{"compound": "luzonite Al₀.₂₅Ga₀.₇₅As", "method": "GFN1-xTB (tight binding)", "volume of the conventional unit cell (8 atoms) [Å³]": 186.9}
{"compound": "Al₃C₃Sc", "space_group": "P6₃/mmc", "method": "PET-OMat-S (machine-learned potential)", "volume of the conventional unit cell (14 atoms) [Å³]": 164.1}
{"compound": "S₄SiTi", "space_group": "P-4m2", "method": "PBE+D3(BJ)", "volume of the conventional unit cell [Å³]": 129.0, "number of atoms in the cell": 6}
{"compound": "LaYRu4", "space_group": "F-43m", "method": "SevenNet-0 (machine-learned potential)", "volume of the conventional unit cell [Å³]": 446.7, "number of formula units Z": 4, "volume per atom [Å³]": 18.61}
{"compound": "AgBTe₂", "space_group": "I-42d", "method": "PBEsol", "volume of the conventional unit cell [Å³]": 375.7, "number of atoms in the cell": 16, "volume per atom [Å³]": 23.48}
{"compound": "Cd₃Cu₂PtY₃", "space_group": "P-62m", "method": "MS-B86bl", "volume of the conventional unit cell (9 atoms) [Å³]": 192.3, "volume per atom [Å³]": 21.37}
{"compound": "Ge₃Ni₅", "space_group": "C2/c", "method": "r²SCAN", "volume of the conventional unit cell (Z = 4) [Å³]": 387.5}
{"compound": "NTm", "space_group": "Fm-3m", "method": "r²SCAN", "volume of the conventional unit cell [Å³]": 109.4, "number of formula units Z": 4, "volume per atom [Å³]": 13.68}
{"compound": "PbSiAs2", "space_group": "R3m", "method": "LDA", "volume of the conventional unit cell (hexagonal axes) [Å³]": 332.7, "number of atoms in the cell": 12, "volume per atom [Å³]": 27.73}
{"compound": "AlI3", "space_group": "P21/c", "method": "PBEsol", "volume of the conventional unit cell [Å³]": 668.2, "number of atoms in the cell": 16}
{"compound": "Cd2HgZnS4", "space_group": "P-4m2", "method": "PBEsol", "volume of the conventional unit cell (8 atoms) [Å³]": 187.0, "volume per atom [Å³]": 23.38}
{"compound": "HgMg₂S₃SnTe", "space_group": "Imm2", "method": "PBEsol", "volume of the conventional unit cell (32 atoms) [Å³]": 732.6}
{"compound": "YAgS2", "space_group": "Pnma", "method": "r²SCAN", "volume of the conventional unit cell [Å³]": 365.1, "number of formula units Z": 4}
{"compound": "ordered Rb₀.₅Li₀.₅TaO₃", "space_group": "Fm-3m", "method": "MACE-MPA-0+D3(BJ) (machine-learned potential)", "volume of the conventional unit cell (40 atoms) [Å³]": 511.1}
{"compound": "ordered Rb₀.₇₅K₀.₂₅BrF", "space_group": "Amm2", "method": "optB88-vdW", "volume of the conventional unit cell (24 atoms) [Å³]": 620.2, "volume per atom [Å³]": 25.84}
{"compound": "NaTaTe2", "space_group": "P63/mmc", "method": "r²SCAN", "volume of the conventional unit cell [Å³]": 202.4, "number of formula units Z": 2, "volume per atom [Å³]": 25.30}
{"compound": "H₄HgRb₂", "space_group": "Cmcm", "method": "r2SCANh", "volume of the conventional unit cell (Z = 4) [Å³]": 604.2}
{"compound": "Er₄Pt₉Rh₃", "space_group": "Pm-3m", "method": "r²SCAN", "volume of the conventional unit cell (Z = 2) [Å³]": 530.2}
{"compound": "As₂Mg₂O₇", "space_group": "C2", "method": "r²SCAN", "volume of the conventional unit cell (Z = 2) [Å³]": 259.8}
{"compound": "CaMg3O4", "space_group": "Pm-3m", "method": "rigid-ion Morse (force field)", "volume of the conventional unit cell [Å³]": 87.21, "number of atoms in the cell": 8}
{"compound": "Br₃RbSn", "space_group": "R3c", "method": "r2SCAN+rVV10", "volume of the conventional unit cell (hexagonal axes, Z = 6) [Å³]": 1103, "volume per atom [Å³]": 36.77}
{"compound": "GaH₂Nb₁₀Sn₇V₁₄", "space_group": "Cmmm", "method": "PBEsol", "volume of the conventional unit cell (68 atoms) [Å³]": 1040}
{"compound": "ordered W₀.₇₅Mo₀.₂₅S₁.₂₅Te₀.₇₅", "space_group": "Pm", "method": "rev-vdW-DF2", "volume of the conventional unit cell [Å³]": 253.5, "number of atoms in the cell": 12}
{"compound": "ordered In₀.₆Ga₀.₄P₀.₄As₀.₆", "space_group": "R3m", "method": "PBEsol", "volume of the conventional unit cell (hexagonal axes) [Å³]": 745.8, "number of atoms in the cell": 30}